Simulation summary

## CuAuGa2O4 in P-6m2, at 300 K
DFT-r2SCAN results
lattice thermal conductivity κL in the a direction: 19 W m-1 K-1
b-axis lattice thermal conductivity: 19 W m-1 K-1
κph ∥ c: 22 W m-1 K-1